HSE06+BSE predicts that trigonal H2Mg2O3 [P-3m1] (-1% uniaxial strain along [11-20]) has a binding energy of the lowest direct exciton of 0.617 eV, an energy of the lowest bright exciton of 5.230 eV and a refractive index at 589 nm with excitons of 1.708. HSE06+BSE predicts that RbK2LaBr6 [R3] (-0.5% biaxial strain in the (0001) plane) (remark: doubtful) has a binding energy of the lowest direct exciton of 2.024 eV, an energy of the lowest bright exciton of 3.823 eV and a refractive index at 589 nm with excitons of 1.798. G0W0+BSE predicts that MgGeF6 [Fm-3m] (on the lattice of MgTiF6) has a binding energy of the lowest direct exciton of 2.669 eV, an energy of the lowest bright exciton of 8.925 eV and a refractive index at 589 nm with excitons of 1.353. HSE06+BSE predicts that monoclinic OS3Si2 [C2] (+3% biaxial strain in the (010) plane) has a binding energy of the lowest direct exciton of 0.594 eV, an energy of the lowest bright exciton of 3.870 eV and a refractive index at 589 nm with excitons of 2.261.